Computed values

LiTaF₆ (Fm3̄m)
functional: HSE
atomic volume: 15 Å3/atom

BaSrPt₂O₆ (Pmmn)
functional: r²SCAN
shear modulus G: 71 GPa
modulus of elasticity in tension: 184 GPa